Simulation summary

With r²SCAN, we obtain for Ba3Sr2Si2N6 [C2/c] a frequency of the most intense IR-active phonon of 776 1/cm, an integrated IR intensity (strongest peak) of 2386 km/mol, a total infrared absorption intensity of 13812 km/mol and a maximum polar LO phonon wavenumber of 853 1/cm. With AM05, we obtain for a neutral Si antisite on the Co site (SiCo) in CoPdSi₄ [R-3m, rhombohedral] (24-atom cell) a density of states N(E) averaged over approximately EF ± 0.4 eV of 0.294 states/eV per atom.